Computed values

Formula & Symmetry & Functional & Remark & Result \\
\hline
Cu2Al5 & I4/mmm & SevenNet-0 (machine-learned potential) & doubtful: it relaxed to a cell whose proportions differ from the given one's by over 8% & cell volume 209.6 Å³; number of atoms in the cell 14 \\
Pt5Au3 & Cmmm & r²SCAN & - & unit-cell volume (16 atoms) 257.1 Å³ \\
Cs$_{2}$LiPS$_{4}$ & No. 70 & r²SCAN & - & cell volume V 1989 Å³; number of atoms in the cell 64 \\
Ag$_{2}$Al$_{2}$Sr & No. 139 & r²SCAN & - & cell volume 223.4 Å³; number of atoms in the cell 10 \\
Rb2ScTlCl6 & Fm-3m & DFT-LDA & - & cell volume 1219 Å³; number of atoms in the cell 40; volume per atom 30.48 Å³ \\
AlAs$_{3}$Mn$_{3}$ & No. 136 & r2SCAN+rVV10 & - & unit cell volume 580.2 Å³; number of formula units Z 4 \\
BrCaNSr & No. 164 & r²SCAN & - & volume of the unit cell (Z = 2) 179.1 Å³ \\
CaCu$_{2}$Sr & No. 38 & r²SCAN & - & unit cell volume 207.8 Å³; number of formula units Z 2 \\
Sc4InN5 & I4/mmm & PET-OMAD-S (machine-learned potential) & - & cell volume (20 atoms) 228.9 Å³ \\
BaSrInVO6 & F-43m & r²SCAN & - & cell volume 523.1 Å³; number of formula units Z 4; volume per atom 13.08 Å³ \\
CaO$_{9}$P$_{2}$W$_{2}$ & No. 62 & r2SCAN+U & - & volume of the conventional unit cell 715.7 Å³; number of formula units Z 4; volume per atom 12.78 Å³ \\
AlIn$_{2}$N$_{3}$ & No. 36 & r²SCAN & - & unit cell volume 325.7 Å³; number of formula units Z 4 \\
fcc Cu & - & RPBE & - & conventional cell volume (4 atoms) 49.98 Å³ \\
Rh2As & Fm-3m & GGA-PBE & - & unit cell volume 188.8 Å³; number of atoms in the cell 12; volume per atom 15.73 Å³ \\
InN$_{3}$W & No. 11 & MS0 & - & unit cell volume 154.1 Å³; number of atoms in the cell 10 \\
Al$_{4}$As$_{3}$Ga$_{4}$P$_{5}$ & No. 25 & SevenNet-0 (machine-learned potential) & - & volume of the unit cell (16 atoms) 348.6 Å³; volume per atom 21.79 Å³ \\
Hg$_{4}$MgS$_{5}$ & No. 119 & GGA-PBEsol & - & volume of the unit cell 497.5 Å³; number of atoms in the cell 20 \\
GeKNa$_{3}$Nb$_{2}$O$_{12}$Te & No. 146 & r²SCAN & - & volume of the conventional unit cell (hexagonal axes, Z = 3) 781.2 Å³; volume per atom 13.02 Å³ \\
LiBa4B3N6 & Im-3m & r2SCAN+rVV10 & - & volume of the unit cell 478.2 Å³; number of formula units Z 2 \\
PtS$_{4}$Sn & No. 10 & rVV10 & - & cell volume V 127.8 Å³; number of formula units Z 1 \\
Cu3Au-type Ni$_{3}$Sn & - & r²SCAN & - & unit-cell volume 50.21 Å³; number of atoms in the cell 4 \\
K2ScIO6 & R-3m & r²SCAN & - & volume of the unit cell (hexagonal axes, Z = 6) 847.8 Å³ \\
Al$_{2}$B$_{2}$P$_{3}$Sb & No. 156 & GGA-PBEsol & - & unit cell volume (Z = 1) 132.7 Å³ \\
IrLaP & No. 194 & WC & - & unit cell volume (6 atoms) 122.0 Å³ \\
Zr2CrSi6 & C222 & GGA-PBE & - & conventional cell volume (Z = 2) 272.8 Å³ \\
As$_{4}$Ga$_{8}$NSb$_{3}$ & No. 156 & PET-OMat-S (machine-learned potential) & - & cell volume (Z = 1) 393.4 Å³ \\
AlSSbSi & No. 156 & rev-vdW-DF2 & - & unit cell volume (4 atoms) 102.3 Å³ \\
Ti3Au2Pb & P4/mmm & MACE-MPA-0 (machine-learned potential) & - & conventional cell volume 111.4 Å³; number of formula units Z 1 \\
RuTa$_{4}$W$_{3}$ & No. 12 & MACE-MPA-0 (machine-learned potential) & - & unit cell volume 537.9 Å³; number of atoms in the cell 32; volume per atom 16.81 Å³ \\
GaAlB2AsP3 & Pm & GGA-PBEsol & - & unit cell volume 130.3 Å³; number of atoms in the cell 8 \\
O$_{6}$SnSrZr$_{2}$ & No. 25 & WC & - & volume of the unit cell 142.4 Å³; number of formula units Z 1 \\
Co$_{8}$Cu & No. 139 & r²SCAN & - & unit cell volume (Z = 2) 196.2 Å³; volume per atom 10.90 Å³ \\